Computed values

Formula & Space group & Theory & Remark & Result \\
\hline
ZrCoIrGa & F$\bar{4}$3m & r²SCAN & - & volume of the conventional unit cell 241.8 Å³; number of atoms in the cell 16; volume per atom 15.11 Å³ \\
Bi$_2$OS$_2$ & P2$_1$/c & PBEsol & - & volume of the unit cell 421.7 Å³; number of atoms in the cell 20 \\
CrMn$_2$Ni$_5$ & I4/mmm & PBEsol & doubtful & unit cell volume 174.3 Å³; number of formula units Z 2 \\
ordered SrZr$_{0.5}$Ti$_{0.5}$O$_3$ & Fm$\bar{3}$m & PBE & - & unit cell volume (40 atoms) 537.5 Å³; volume per atom 13.44 Å³ \\
ZrWN$_2$ & P$\bar{6}$m2 & PBEsol & - & cell volume (4 atoms) 50.13 Å³ \\
Ti$_2$SiGe & Pmmm & vdW-DF-cx & - & conventional cell volume 60.08 Å³; number of formula units Z 1 \\
NiPtAgCuTi$_4$ & Pmm2 & r²SCAN & - & unit cell volume 120.6 Å³; number of atoms in the cell 8 \\
Ba$_2$MnTcO$_6$ & R$\bar{3}$m & r2SCAN+U & - & conventional cell volume (hexagonal axes, Z = 12) 1552 Å³ \\
rocksalt indium nitride & - & PBE+D3 & - & unit-cell volume 102.3 Å³; number of atoms in the cell 8 \\
LiPaNS & R$\bar{3}$m & r²SCAN & - & unit cell volume (hexagonal axes) 399.1 Å³; number of formula units Z 6; volume per atom 16.63 Å³ \\
Hf$_3$Si & I4/mmm & r²SCAN & - & unit cell volume 156.5 Å³; number of atoms in the cell 8 \\
Ca$_2$NiPtGa & Imm2 & r2SCAN+rVV10 & - & volume of the unit cell (Z = 2) 198.5 Å³ \\
InGa$_5$P$_3$Sb$_3$ & P3m1 & r²SCAN & - & cell volume V (12 atoms) 304.2 Å³ \\
Mg$_5$Ag & P$\bar{6}$m2 & r²SCAN & - & unit cell volume (6 atoms) 126.8 Å³ \\
CoNi$_3$Si$_4$ & Pm & PET-OMat-S (machine-learned potential) & - & volume of the unit cell (8 atoms) 96.11 Å³; volume per atom 12.01 Å³ \\
ordered In$_{0.6}$Ga$_{0.2}$Al$_{0.2}$P & R3m & r²SCAN & - & unit-cell volume (hexagonal axes, 30 atoms) 705.5 Å³; volume per atom 23.52 Å³ \\
B2 cobalt aluminide & Pm$\bar{3}$m & r²SCAN & - & volume of the unit cell 22.45 Å³; number of atoms in the cell 2 \\
CoNi & C2/m & r²SCAN & - & conventional cell volume 85.04 Å³; number of formula units Z 4; volume per atom 10.63 Å³ \\
Cd$_2$HgS$_2$Se & P3m1 & PBEsol & - & cell volume (Z = 1) 157.1 Å³ \\
Au$_3$AlSbBi & P2$_1$/m & MACE-MPA-0 (machine-learned potential) & - & unit cell volume 271.8 Å³; number of formula units Z 2 \\
LaPtCuAl$_2$ & P4/nmm & r²SCAN & - & unit-cell volume 192.0 Å³; number of formula units Z 2; volume per atom 19.20 Å³ \\
Zr$_4$CO & P2/m & MS-B86bl & - & conventional cell volume 100.3 Å³; number of formula units Z 1 \\
Na$_2$CdBr$_4$ & Cmmm & SevenNet-l3i5 (machine-learned potential) & - & volume of the conventional unit cell 432.9 Å³; number of atoms in the cell 14 \\
AgSn$_2$Bi & P4/mmm & r2SCAN+rVV10 & - & cell volume V (Z = 1) 101.1 Å³ \\
ε-indium monoselenide & P$\bar{6}$m2 & MACE-MPA-0+D3(BJ) (machine-learned potential) & - & volume of the unit cell 241.5 Å³; number of formula units Z 4; volume per atom 30.19 Å³ \\
Ca2TeSe2 & I4/mmm & r²SCAN & - & volume of the unit cell 278.2 Å³; number of formula units Z 2 \\
ordered Mg$_{0.125}$Hg$_{0.5}$Zn$_{0.375}$Te & P3m1 & r²SCAN & - & volume of the conventional unit cell 522.0 Å³; number of atoms in the cell 16 \\
SnGe2 & C2/m & PBEsol & - & volume of the conventional unit cell (Z = 4) 318.6 Å³; volume per atom 26.55 Å³ \\
AlN & Fm-3m & SCAN & - & unit-cell volume (8 atoms) 65.32 Å³ \\
TaV3O10 & P1 & CHGNet 0.3.0 (machine-learned potential) & - & cell volume V 159.7 Å³; number of atoms in the cell 14 \\
Mg$_2$Ni$_3$Si & R$\bar{3}$m & r²SCAN & - & unit cell volume (hexagonal axes) 232.7 Å³; number of atoms in the cell 18 \\
SnSe & P63mc & LDA & - & volume of the unit cell 128.5 Å³; number of formula units Z 2 \\